Formula & Space group & Functional & Static dielectric constant \\
\hline
Na₃NbS₂Se₂ & Fmm2 & DFT-PBEsol & 12.3 \\
ordered MgSe₀.₅Te₀.₅ & I-42d & DFT-PBEsol & 7.8 \\
Mg₃Nb₂O₈ (magnesium niobium oxide) & C2/m & DFT-PBEsol & 8.7 \\
AlCrW₂O₈ (aluminum chromium tungsten oxide) & P2/c & r²SCAN+U and HSE06 & 17.7 \\